At the r²SCAN level, Sc5MgAu4 (P4/mmm) shows an ε″ (interband, 0.5 eV) of 68, an ε″ (interband, 0.75 eV) of 33, an ε″ (interband, 1 eV) of 16, an ε″ (interband, 1.25 eV) of 12, an ε″ (interband, 1.5 eV) of 11 and an ε″ (interband, 2 eV) of 8.2.
At the r2SCAN+rVV10 level, Rb2K3BaBr6 (C2/m) shows an ε″ (interband, 0.5 eV) of 1.0, an ε″ (interband, 0.75 eV) of 0.41, an ε″ (interband, 1 eV) of 0.29, an ε″ (interband, 1.25 eV) of 0.49, an ε″ (interband, 1.5 eV) of 1.0 and an ε″ (interband, 2 eV) of 0.56.
At the r²SCAN level, Ca$_2$Ir$_4$GeSi$_3$ (P$\bar{4}$m2) shows an ε″ (interband, 0.5 eV) of 48, an ε″ (interband, 0.75 eV) of 45, an ε″ (interband, 1 eV) of 34, an ε″ (interband, 1.25 eV) of 33, an ε″ (interband, 1.5 eV) of 27 and an ε″ (interband, 2 eV) of 16.
According to r²SCAN, LaNiPdSnSb (P4/nmm) has an ε″ (interband, 3 eV) of 11 and an ε″ (interband, 5 eV) of 7.8.
At the r²SCAN level, Ta$_4$CoZn (P4/mcc) shows an ε″ (interband, 0.5 eV) of 66, an ε″ (interband, 0.75 eV) of 46, an ε″ (interband, 1 eV) of 34, an ε″ (interband, 1.25 eV) of 33, an ε″ (interband, 1.5 eV) of 26 and an ε″ (interband, 2 eV) of 25.
At the r²SCAN level, Sr$_2$Pt$_2$In$_3$Sn (Cm) shows an ε″ (interband, 0.5 eV) of 60, an ε″ (interband, 0.75 eV) of 39, an ε″ (interband, 1 eV) of 27, an ε″ (interband, 1.25 eV) of 20, an ε″ (interband, 1.5 eV) of 22 and an ε″ (interband, 2 eV) of 15.
According to r²SCAN, Hf2Au8Al (Immm) has an ε″ (interband, 3 eV) of 13 and an ε″ (interband, 5 eV) of 8.8.
At the r²SCAN level, MgAu$_2$Ga (P6$_3$/mmc) shows an ε″ (interband, 3 eV) of 10 and an ε″ (interband, 5 eV) of 4.0.
According to r²SCAN, Hf$_2$ZrAlN (Cmcm) has an ε″ (interband, 0.5 eV) of 29, an ε″ (interband, 0.75 eV) of 28, an ε″ (interband, 1 eV) of 19, an ε″ (interband, 1.25 eV) of 14, an ε″ (interband, 1.5 eV) of 15 and an ε″ (interband, 2 eV) of 18.
According to r2SCAN+rVV10, Sb (I4$_1$/amd) has an ε″ (interband, 0.5 eV) of 47, an ε″ (interband, 0.75 eV) of 53, an ε″ (interband, 1 eV) of 30, an ε″ (interband, 1.25 eV) of 21, an ε″ (interband, 1.5 eV) of 21 and an ε″ (interband, 2 eV) of 11.
According to r²SCAN, La3AgZn8 (R3m) has an ε″ (interband, 0.5 eV) of 121, an ε″ (interband, 0.75 eV) of 82, an ε″ (interband, 1 eV) of 61, an ε″ (interband, 1.25 eV) of 40, an ε″ (interband, 1.5 eV) of 36 and an ε″ (interband, 2 eV) of 23.
According to r2SCAN+rVV10, Ba$_3$RhZn (Pmmn) has an ε″ (interband, 3 eV) of 6.8 and an ε″ (interband, 5 eV) of 2.9.
According to r²SCAN, Sc3Ni2Si4 (C2/m) has an ε″ (interband, 3 eV) of 13 and an ε″ (interband, 5 eV) of 9.9.
At the r²SCAN level, VRh6Zn (P4/mmm) shows an ε″ (interband, 3 eV) of 18 and an ε″ (interband, 5 eV) of 5.3.
According to r²SCAN, Ta$_5$CrRu$_4$ (P4/mmm) has an ε″ (interband, 3 eV) of 25 and an ε″ (interband, 5 eV) of 15.
At the r²SCAN level, Rh$_2$Ir$_3$ (I4/mmm) shows an ε″ (interband, 0.5 eV) of 124, an ε″ (interband, 0.75 eV) of 72, an ε″ (interband, 1 eV) of 53, an ε″ (interband, 1.25 eV) of 45, an ε″ (interband, 1.5 eV) of 40 and an ε″ (interband, 2 eV) of 38.